Simulation summary

r2SCAN run on AuGa2 in Fm-3m finished: unit cell volume (Z = 4) = 227.5 Å³
LAK run on KNa2PO4 in I-42m, #121 finished: unit cell volume = 217.6 Å³, number of atoms in the cell = 16
MEAM (force field) run on V2Ni3 in Cmcm finished: volume of the conventional unit cell = 249.1 Å³, number of formula units Z = 4
r2SCAN+U run on V2P2O7 in C2/m, #12 finished: unit-cell volume (Z = 2) = 246.8 Å³, volume per atom = 11.22 Å³
LDA run on Ag4SrAs2 in R-3m, #166 finished: cell volume V (hexagonal axes) = 406.7 Å³, number of atoms in the cell = 21, volume per atom = 19.37 Å³
WC run on wurtzite cadmium(II) telluride in P63mc, #186 finished: cell volume = 137.7 Å³, number of atoms in the cell = 4, volume per atom = 34.44 Å³
vdW-DF-cx run on BiSeS in Cmc21, #36 finished: unit cell volume = 621.6 Å³, number of formula units Z = 8
SevenNet-0 (machine-learned potential) run on MgCdS2 in P4/mmm finished: cell volume = 78.28 Å³, number of formula units Z = 1, volume per atom = 19.57 Å³
PBEsol run on ordered Sn0.5Ge0.5O2 in C2, #5 finished: unit-cell volume (24 atoms) = 446.7 Å³, volume per atom = 18.61 Å³
r2SCAN run on NiBr3 in R-3c, #167 finished: conventional cell volume (hexagonal axes, Z = 6) = 561.9 Å³
GFN1-xTB (tight binding) run on beta-Si3N4 in P63/m finished: cell volume = 158.6 Å³, number of atoms in the cell = 14
r2SCAN+rVV10 run on Mg2SnSiN4 in Pc finished: conventional cell volume (16 atoms) = 193.9 Å³
r2SCAN+rVV10 run on Nb2Ni3P4 in Pnma, #62 finished: volume of the conventional unit cell = 479.9 Å³, number of atoms in the cell = 36, volume per atom = 13.33 Å³
r2SCAN+U+rVV10 run on ScCrF5 in P21/m finished: volume of the conventional unit cell = 204.5 Å³, number of formula units Z = 2
PET-MAD-S 1.6 (machine-learned potential) run on ordered In0.375Ga0.25Al0.375N in P3m1, #156 finished: unit-cell volume = 200.5 Å³, number of atoms in the cell = 16, volume per atom = 12.53 Å³
PET-OMat-S (machine-learned potential) run on Hg2CdTe3 in Imm2 finished: volume of the unit cell (Z = 2) = 441.9 Å³
r2SCAN+rVV10 run on LaIn2PuTe4 in P2/m, #10 finished: unit cell volume (Z = 1) = 284.1 Å³, volume per atom = 35.51 Å³
SevenNet-0 (machine-learned potential) run on GeSiO4 in Pmmm finished: cell volume V = 106.4 Å³, number of formula units Z = 2, volume per atom = 8.866 Å³
MACE-MPA-0 (machine-learned potential) run on MnFeB2 in Pmn21 finished: unit cell volume (8 atoms) = 62.50 Å³
PBE run on Cs2Au2I3Cl3 in Fmm2, #42 finished: volume of the unit cell = 1572 Å³, number of formula units Z = 4
PBEsol run on Cu4Si in I4/m finished: cell volume (10 atoms) = 114.6 Å³, volume per atom = 11.46 Å³
r2SCAN run on ZnIn2O4 in Imma finished: cell volume V (28 atoms) = 353.9 Å³
PBEsol run on Mn5Co6Zn in Cmmm, #65 finished: unit-cell volume (24 atoms) = 264.5 Å³, volume per atom = 11.02 Å³
r2SCAN run on Y5AgIn4 in P4/mmm, #123 finished: unit cell volume = 259.5 Å³, number of formula units Z = 1, volume per atom = 25.95 Å³
SevenNet-l3i5+D3(BJ) (machine-learned potential) run on pentaerythritol (C5H12O4) finished: conventional cell volume = 301.4 Å³, number of formula units Z = 2
r2SCAN+rVV10 run on CoPt3Sn2Se12 in P2, #3 finished: volume of the conventional unit cell = 410.2 Å³, number of atoms in the cell = 18
MACE-MPA-0 (machine-learned potential) run on Zr4Co7Ge6 in Im-3m, #229 finished: unit cell volume (34 atoms) = 496.3 Å³
r2SCAN run on KTlSeO4 in Cmcm, #63 finished: volume of the conventional unit cell = 524.7 Å³, number of formula units Z = 4
PET-OMAD-S (machine-learned potential) run on diindium trioxide in C2/m, #12 finished: cell volume (30 atoms) = 368.6 Å³
r2SCAN run on MgCu2SiS2Te2 in Fmm2 finished: volume of the unit cell = 726.4 Å³, number of atoms in the cell = 32, volume per atom = 22.70 Å³
revTPSS run on Pt3Pd2Cu in P-3m1, #164 finished: volume of the unit cell = 85.89 Å³, number of formula units Z = 1, volume per atom = 14.32 Å³
r2SCAN run on Mg6FeGa2 in P-62m finished: unit cell volume = 170.6 Å³, number of formula units Z = 1